Simulation summary

monoclinic Ce$_{3}$CCl$_{5}$ [C2/c, no. 15] was studied in r2SCAN+U shifted to the HSE06 gap, where its n(589 nm) at 34° from the a axis equals 2.00, its n (E ∥ b, λ = 589 nm) equals 2.05 and its refractive index at 26° from [001] at a wavelength of 589 nm equals 2.07.

Within r2SCAN+rVV10, cubic K$_{3}$SbSe$_{3}$ [P2$_{1}$3, no. 198] (at 300 kelvin) is found to have a median mean free path of heat carriers of 13 nm, a median group velocity of heat-carrying phonons of 1.5 km s⁻¹ and a median lifetime of heat-carrying phonons of 7.5 ps.

Within DFT (r2SCAN), tetragonal Zr$_{2}$Pd$_{2}$CuAuIn$_{2}$ [P-4m2, no. 115] is found to have an incompressibility of 142 GPa.

Within DFT (r2SCAN), orthorhombic Pt$_{2}$NiGe [Fmmm, no. 69] is found to have a platinum 5d density of states at the Fermi energy per eV per platinum atom of 0.22, a nickel 3d density of states at the Fermi energy per eV per nickel atom of 0.44, a germanium 4s density of states at the Fermi energy per eV per germanium atom of 0.020 and a germanium 4p density of states at the Fermi energy per eV per germanium atom of 0.070.

Within SevenNet-0 (machine-learned potential), Cr2CSn [P63/mmc] is found to have an incompressibility of 157 GPa.

Within DFT (r2SCAN), rhombohedral Pt$_{2}$Sn$_{5}$ [R-3m, no. 166] is found to have a Fermi-level density of states of 0.36 per eV per atom.

Within DFT (r2SCAN), Gd3InO6 [Cmc21] (at 300 K) is found to have a 50% thermal conductivity accumulation frequency of 46 cm-1 and a 90% thermal conductivity accumulation frequency of 142 cm-1.

monoclinic Sc$_{2}$Hf$_{4}$Sn$_{3}$N$_{3}$ [C2/c, no. 15] was studied in DFT (r2SCAN), where its maximum ρλ over the transport axes equals 26.5 ×10⁻¹⁶ Ω m².

Within r2SCAN+U, rhombohedral Pb$_{3}$PuO$_{6}$ [R-3, no. 148] is found to have a n(Pu 5f) per atom summed over filled states of 4.6, a plutonium 5f band centre (filled states only, valence band top at zero) of -2.16 eV, a n(O 2p) per atom summed over filled states of 4.7 and an oxygen 2p band centre (filled states only, valence band top at zero) of -2.57 eV.

A Cu atom occupying a Ca lattice site in orthorhombic Ca$_{2}$Ga$_{2}$O$_{5}$ [Ima2, no. 46] (sublattice concentration 1/8) was studied in DFT (r2SCAN), where its lattice parameter along the a axis equals 14.40 angstrom, its unit-cell parameter b equals 5.542 angstrom, its c equals 5.371 angstrom, its avg. dopant–NN distance (7 neighbors) equals 2.322 angstrom and its change in cell volume per atom equals -1.387 %.

hexagonal PtAu [P6$_{3}$/mmc, no. 194] was studied in hybrid DFT (HSE06) (remark: doubtful: it includes the strain energy of another functional's geometry), where its enthalpy of formation equals 0.03 eV per atom.

Within DFT (r2SCAN), Ta5VIr2 [P-4m2] is found to have an unscreened free-carrier plasma energy ħω_p of 3.71 eV, a lowest plasmon frequency of 23.50 eV, a solar energy absorption of an opaque layer of 36 %, a visible light transmittance of a 10 nm film of 11 %, a hyperbolic bandwidth of 0.00 eV and a mean imaginary dielectric constant ε₂ due to interband transitions at wavelengths of 800 to 2500 nm of 55.

Within r2SCAN and r2SCAN+rVV10, orthorhombic potassium triselenide (K$_{2}$Se$_{3}$) [Cmc2$_{1}$, no. 36] is found to have an ε(0) of 8.6.

Within DFT (r2SCAN), Ca2ZrNi9 [R-3m] is found to have a Fermi-level density of states of 0.69 per eV per atom.

Within hybrid DFT (HSE06), monoclinic CsSb$_{2}$O$_{4}$(PO$_{4}$) [C2/m, no. 12] is found to have a calculated bandgap energy of 4.14 eV.

Ba3Cr2S6 [R-3c] (at 300 K) was studied in DFT (r2SCAN), where its cubic anharmonicity of the forces at classical thermal amplitudes as a percentage of the harmonic term equals 18, its 100 × τ$_{4ph}$⁻¹/τ$_{total}$⁻¹ for heat-carrying modes equals 4 and its percentage contribution of tunneling to thermal conductivity equals 11.